Simulation summary

Q: What does vdW-DF2 give for NiSe (P6_3/mmc, No. 194) (with the lattice vectors of NiS)?
A: The magnetic moment per atom is 0.00 μB/atom.